Simulation summary

According to PET-OMat-S (machine-learned potential), tetragonal MgCdS₂ (P4/mmm, No. 123) has a volume of 19.5 Å³/atom.